DFT results

HSE06 run on Ge2 O7 Sn2 (P-1) finished: HSE06 minimum same-k energy spacing from the lowest conduction band to the next near the conduction band minimum (up to 5 eV) = 0.27 eV
HSE06 run on Bi1 Ca1 O3 (P21/c) finished: HSE06 minimum same-k energy spacing from the lowest conduction band to the next near the conduction band minimum (up to 5 eV) = 0.14 eV
HSE06 run on Be1 O2 Zn1 (I-42d) finished: HSE06 minimum same-k energy spacing from the lowest conduction band to the next near the conduction band minimum (up to 5 eV) = 2.78 eV